We ran r2SCAN+rVV10 with HSE06 band edges on P-3m1 Pr2O2S(0001) on I-42d CuInSe2(101) (remark: 4f levels left out) and found that its valence band step from CuInSe$_2$ to Pr$_2$O$_2$S is -0.883 eV and its conduction band step from CuInSe$_2$ to Pr$_2$O$_2$S is 2.25 eV.
We ran r2SCAN+rVV10 with HSE06 band edges on P-3m1 SrZn2As2(0001) on P63/m Si3N4(0001) and found that its valence band step from Si$_3$N$_4$ to SrZn$_2$As$_2$ is 0.44 eV and its conduction band step from Si$_3$N$_4$ to SrZn$_2$As$_2$ is -4.27 eV.
We ran r2SCAN+rVV10 with HSE06 band edges on CaAl$_4$O$_7$ (110) on Ge (111) and found that its valence band step from Ge to CaAl$_4$O$_7$ is -4.27 eV and its conduction band step from Ge to CaAl$_4$O$_7$ is 0.93 eV.
We ran r2SCAN+rVV10 with HSE06 band edges on Na$_3$PaF$_8$ (001) on monoclinic BiVO$_4$ (010) and found that its valence band step from BiVO$_4$ to Na$_3$PaF$_8$ is 0.928 eV and its conduction band step from BiVO$_4$ to Na$_3$PaF$_8$ is 4.10 eV.
When F-43m AlSb(110) on R32 Ga7Te10(01-12) is calculated with r2SCAN+rVV10 with HSE06 band edges, the valence band step from Ga$_7$Te$_{10}$ to AlSb is 0.303 eV and the conduction band step from Ga$_7$Te$_{10}$ to AlSb is 0.369 eV.
We ran r2SCAN+rVV10 with HSE06 band edges on TlI (010) on BaSnO$_3$ (110) and found that its valence band step from BaSnO$_3$ to TlI is 1.85 eV.
When trigonal GeO$_2$ (01$\bar{1}$1) on CuAlTe$_2$ (110), fit 2 is calculated with r2SCAN+rVV10 with HSE06 band edges, the valence band step from CuAlTe$_2$ to GeO$_2$ is -3.91 eV and the conduction band step from CuAlTe$_2$ to GeO$_2$ is -0.592 eV.
When Fm-3m KH(100) on I-42d CuInS2(110), fit 2 is calculated with r2SCAN+rVV10 with HSE06 band edges, the valence band step from CuInS$_2$ to KH is -1.25 eV and the conduction band step from CuInS$_2$ to KH is 2.07 eV.
When I4/mmm Ca4As2O(001) on I-42d SiO2(110) is calculated with r2SCAN+rVV10 with HSE06 band edges, the valence band step from SiO$_2$ to Ca$_4$As$_2$O is 4.31 eV and the conduction band step from SiO$_2$ to Ca$_4$As$_2$O is -1.66 eV.
When LiI (110) on InAs (110), fit 2 is calculated with r2SCAN+rVV10 with HSE06 band edges, the valence band step from InAs to LiI is -1.62 eV and the conduction band step from InAs to LiI is 3.05 eV.
When Sr$_2$NBr (0001) on hexagonal MoTe$_2$ (0001) is calculated with r2SCAN+rVV10 with HSE06 band edges, the valence band step from MoTe$_2$ to Sr$_2$NBr is -0.671 eV and the conduction band step from MoTe$_2$ to Sr$_2$NBr is 0.999 eV.
We ran r2SCAN+rVV10 with HSE06 band edges on Y$_2$SiO$_5$ (11$\bar{1}$) on BaSi$_2$O$_5$ (100) and found that its valence band step from BaSi$_2$O$_5$ to Y$_2$SiO$_5$ is 0.956 eV and its conduction band step from BaSi$_2$O$_5$ to Y$_2$SiO$_5$ is 0.835 eV.